Computed values

GaAlTe5 [I-4]
functional: r2SCAN+rVV10
unit-cell volume (14 atoms): 443.4 Å³
volume per atom: 31.67 Å³